First-principles data

We ran r²SCAN on lanthanum palladium antimonide (LaPd₃Sb₂) [C2/m, #12] and found that its bare plasma frequency ωpl is 2.63 eV, its rms band velocity at the Fermi level is 3.77 ×10⁵ m/s, its interconnect figure of merit ρλ is 28.9 ×10⁻¹⁶ Ω m², its smallest principal plasma frequency is 1.91 eV, its maximum plasma frequency is 3.30 eV and its electrical resistivity times electron mean free path (ρ·λ) for transport along the best axis is 19.4 ×10⁻¹⁶ Ω m². We ran r2SCAN+rVV10 on ordered LaSb₀.₂₅P₀.₇₅ [Pmmm, #47] and found that its bare plasma frequency ωpl is 0.56 eV, its rms band velocity at the Fermi level is 3.17 ×10⁵ m/s, its interconnect figure of merit ρλ is 530 ×10⁻¹⁶ Ω m², its smallest principal plasma frequency is 0.54 eV, its maximum plasma frequency is 0.60 eV and its electrical resistivity times electron mean free path (ρ·λ) for transport along the best axis is 512 ×10⁻¹⁶ Ω m². We ran r2SCAN+rVV10 on lanthanum palladium antimonide (La₆PdSb₂) [P-62m, #189] and found that its bare plasma frequency ωpl is 1.67 eV, its rms band velocity at the Fermi level is 2.18 ×10⁵ m/s, its interconnect figure of merit ρλ is 41.6 ×10⁻¹⁶ Ω m², its smallest principal plasma frequency is 1.48 eV, its maximum plasma frequency is 1.99 eV and its electrical resistivity times electron mean free path (ρ·λ) for transport along the best axis is 31.1 ×10⁻¹⁶ Ω m². We ran r²SCAN on ScRh4ZnGa2 [P4/mmm] and found that its bare plasma frequency ωpl is 3.81 eV, its rms band velocity at the Fermi level is 6.24 ×10⁵ m/s, its interconnect figure of merit ρλ is 24.5 ×10⁻¹⁶ Ω m², its smallest principal plasma frequency is 3.76 eV, its maximum plasma frequency is 3.83 eV and its electrical resistivity times electron mean free path (ρ·λ) for transport along the best axis is 23.8 ×10⁻¹⁶ Ω m². We ran r²SCAN on Ba4Ag [P4/nbm] and found that its bare plasma frequency ωpl is 1.64 eV, its rms band velocity at the Fermi level is 2.19 ×10⁵ m/s, its interconnect figure of merit ρλ is 43.9 ×10⁻¹⁶ Ω m², its smallest principal plasma frequency is 1.48 eV, its maximum plasma frequency is 1.71 eV and its electrical resistivity times electron mean free path (ρ·λ) for transport along the best axis is 42.1 ×10⁻¹⁶ Ω m². When intermetallic Sc₅ZnIn₃ [P6₃/mcm, #193] is calculated with r²SCAN, the bare plasma frequency ωpl is 1.68 eV, the rms band velocity at the Fermi level is 1.78 ×10⁵ m/s, the interconnect figure of merit ρλ is 34.9 ×10⁻¹⁶ Ω m², the smallest principal plasma frequency is 1.55 eV, the maximum plasma frequency is 1.92 eV and the electrical resistivity times electron mean free path (ρ·λ) for transport along the best axis is 28.6 ×10⁻¹⁶ Ω m². When Ba2PtGa [P21/m] is calculated with r²SCAN, the bare plasma frequency ωpl is 2.98 eV, the rms band velocity at the Fermi level is 3.62 ×10⁵ m/s, the interconnect figure of merit ρλ is 22.2 ×10⁻¹⁶ Ω m², the smallest principal plasma frequency is 1.85 eV, the maximum plasma frequency is 4.31 eV and the electrical resistivity times electron mean free path (ρ·λ) for transport along the best axis is 12.4 ×10⁻¹⁶ Ω m². When ScZrSn [P4/nmm] is calculated with r²SCAN, the bare plasma frequency ωpl is 2.72 eV, the rms band velocity at the Fermi level is 3.58 ×10⁵ m/s, the interconnect figure of merit ρλ is 24.9 ×10⁻¹⁶ Ω m², the smallest principal plasma frequency is 1.43 eV, the maximum plasma frequency is 3.18 eV and the electrical resistivity times electron mean free path (ρ·λ) for transport along the best axis is 18.5 ×10⁻¹⁶ Ω m². We ran r²SCAN on Ca2FeIr4Si3 [P-4m2] and found that its bare plasma frequency ωpl is 2.17 eV, its rms band velocity at the Fermi level is 3.08 ×10⁵ m/s, its interconnect figure of merit ρλ is 36.2 ×10⁻¹⁶ Ω m², its smallest principal plasma frequency is 1.94 eV, its maximum plasma frequency is 2.27 eV and its electrical resistivity times electron mean free path (ρ·λ) for transport along the best axis is 32.1 ×10⁻¹⁶ Ω m². We ran r²SCAN on Pd3Cu2Au2 [C2/m] and found that its bare plasma frequency ωpl is 5.29 eV, its rms band velocity at the Fermi level is 6.89 ×10⁵ m/s, its interconnect figure of merit ρλ is 13.2 ×10⁻¹⁶ Ω m², its smallest principal plasma frequency is 4.96 eV, its maximum plasma frequency is 5.83 eV and its electrical resistivity times electron mean free path (ρ·λ) for transport along the best axis is 12.0 ×10⁻¹⁶ Ω m². When AsN₂SbTi₄ [P-6m2, #187] is calculated with r²SCAN, the bare plasma frequency ωpl is 3.92 eV, the rms band velocity at the Fermi level is 3.87 ×10⁵ m/s, the interconnect figure of merit ρλ is 13.9 ×10⁻¹⁶ Ω m², the smallest principal plasma frequency is 3.78 eV, the maximum plasma frequency is 3.99 eV and the electrical resistivity times electron mean free path (ρ·λ) for transport along the best axis is 12.9 ×10⁻¹⁶ Ω m². We ran r²SCAN on intermetallic LaNb₆Sn₅ [R-3m, #166] and found that its bare plasma frequency ωpl is 1.90 eV, its rms band velocity at the Fermi level is 2.41 ×10⁵ m/s, its interconnect figure of merit ρλ is 38.7 ×10⁻¹⁶ Ω m², its smallest principal plasma frequency is 1.01 eV, its maximum plasma frequency is 2.21 eV and its electrical resistivity times electron mean free path (ρ·λ) for transport along the best axis is 29.2 ×10⁻¹⁶ Ω m². We ran r²SCAN on intermetallic Mg₂Ir₃Al₉ [Cmcm, #63] and found that its bare plasma frequency ωpl is 3.51 eV, its rms band velocity at the Fermi level is 4.90 ×10⁵ m/s, its interconnect figure of merit ρλ is 21.4 ×10⁻¹⁶ Ω m², its smallest principal plasma frequency is 2.82 eV, its maximum plasma frequency is 3.94 eV and its electrical resistivity times electron mean free path (ρ·λ) for transport along the best axis is 18.7 ×10⁻¹⁶ Ω m². When intermetallic Ti₂Mo [I4/mmm, #139] is calculated with r²SCAN, the bare plasma frequency ωpl is 4.52 eV, the rms band velocity at the Fermi level is 3.29 ×10⁵ m/s, the interconnect figure of merit ρλ is 8.41 ×10⁻¹⁶ Ω m², the smallest principal plasma frequency is 3.43 eV, the maximum plasma frequency is 4.97 eV and the electrical resistivity times electron mean free path (ρ·λ) for transport along the best axis is 6.95 ×10⁻¹⁶ Ω m². When CaPdSi3 [I4mm] is calculated with r²SCAN, the bare plasma frequency ωpl is 5.07 eV, the rms band velocity at the Fermi level is 7.76 ×10⁵ m/s, the interconnect figure of merit ρλ is 15.7 ×10⁻¹⁶ Ω m², the smallest principal plasma frequency is 4.10 eV, the maximum plasma frequency is 5.49 eV and the electrical resistivity times electron mean free path (ρ·λ) for transport along the best axis is 14.0 ×10⁻¹⁶ Ω m². We ran r²SCAN on barium manganese ruthenium arsenide (BaMnRuAs₂) [I-4m2, #119] and found that its bare plasma frequency ωpl is 3.45 eV, its rms band velocity at the Fermi level is 4.47 ×10⁵ m/s, its interconnect figure of merit ρλ is 19.0 ×10⁻¹⁶ Ω m², its smallest principal plasma frequency is 2.56 eV, its maximum plasma frequency is 3.81 eV and its electrical resistivity times electron mean free path (ρ·λ) for transport along the best axis is 15.4 ×10⁻¹⁶ Ω m². When lanthanum nickel silicide (LaNi₂Si₃) [I4/mmm, #139] is calculated with r²SCAN, the bare plasma frequency ωpl is 3.98 eV, the rms band velocity at the Fermi level is 4.47 ×10⁵ m/s, the interconnect figure of merit ρλ is 14.4 ×10⁻¹⁶ Ω m², the smallest principal plasma frequency is 2.32 eV, the maximum plasma frequency is 4.59 eV and the electrical resistivity times electron mean free path (ρ·λ) for transport along the best axis is 10.9 ×10⁻¹⁶ Ω m². We ran r²SCAN on intermetallic Ti₄IrZn [C2/m, #12] and found that its bare plasma frequency ωpl is 2.74 eV, its rms band velocity at the Fermi level is 2.49 ×10⁵ m/s, its interconnect figure of merit ρλ is 17.5 ×10⁻¹⁶ Ω m², its smallest principal plasma frequency is 1.94 eV, its maximum plasma frequency is 3.48 eV and its electrical resistivity times electron mean free path (ρ·λ) for transport along the best axis is 11.1 ×10⁻¹⁶ Ω m². When Gd2Fe12P7 [Pm] is calculated with r²SCAN, the bare plasma frequency ωpl is 1.19 eV, the rms band velocity at the Fermi level is 1.25 ×10⁵ m/s, the interconnect figure of merit ρλ is 47.5 ×10⁻¹⁶ Ω m², the smallest principal plasma frequency is 1.00 eV, the maximum plasma frequency is 1.39 eV and the electrical resistivity times electron mean free path (ρ·λ) for transport along the best axis is 36.3 ×10⁻¹⁶ Ω m². When Zr3NbTe8 [R-3m] is calculated with r2SCAN+rVV10, the bare plasma frequency ωpl is 2.25 eV, the rms band velocity at the Fermi level is 3.94 ×10⁵ m/s, the interconnect figure of merit ρλ is 41.4 ×10⁻¹⁶ Ω m², the smallest principal plasma frequency is 0.84 eV, the maximum plasma frequency is 2.69 eV and the electrical resistivity times electron mean free path (ρ·λ) for transport along the best axis is 29.4 ×10⁻¹⁶ Ω m². We ran r²SCAN on AsCu₃S₄ [P-43m, #215] and found that its bare plasma frequency ωpl is 2.13 eV, its rms band velocity at the Fermi level is 3.63 ×10⁵ m/s and its interconnect figure of merit ρλ is 42.2 ×10⁻¹⁶ Ω m². When La4AsNSe2 [P2/m] is calculated with r2SCAN+rVV10, the bare plasma frequency ωpl is 3.03 eV, the rms band velocity at the Fermi level is 4.93 ×10⁵ m/s, the interconnect figure of merit ρλ is 27.8 ×10⁻¹⁶ Ω m², the smallest principal plasma frequency is 2.86 eV, the maximum plasma frequency is 3.23 eV and the electrical resistivity times electron mean free path (ρ·λ) for transport along the best axis is 24.3 ×10⁻¹⁶ Ω m². When intermetallic BaSr₂CaRh [P4/mmm, #123] is calculated with r²SCAN, the bare plasma frequency ωpl is 2.41 eV, the rms band velocity at the Fermi level is 4.10 ×10⁵ m/s, the interconnect figure of merit ρλ is 37.1 ×10⁻¹⁶ Ω m², the smallest principal plasma frequency is 2.33 eV, the maximum plasma frequency is 2.56 eV and the electrical resistivity times electron mean free path (ρ·λ) for transport along the best axis is 32.8 ×10⁻¹⁶ Ω m². When ordered Y₂Se₀.₂₅S₀.₇₅ [R-3m, #166] is calculated with r2SCAN+rVV10, the bare plasma frequency ωpl is 2.22 eV, the rms band velocity at the Fermi level is 3.01 ×10⁵ m/s, the interconnect figure of merit ρλ is 33.8 ×10⁻¹⁶ Ω m², the smallest principal plasma frequency is 2.21 eV, the maximum plasma frequency is 2.22 eV and the electrical resistivity times electron mean free path (ρ·λ) for transport along the best axis is 31.9 ×10⁻¹⁶ Ω m².